Q: What does HSE06 give for Cd2VO3(PO4) (Cm, #8)?
A: The theoretical least direct gap is 4.56 eV and the theoretical band gap with spin-orbit coupling is 4.41 eV.

Q: What does HSE06 give for MgOsF6 (R-3, #148)?
A: The theoretical least direct gap is 2.28 eV.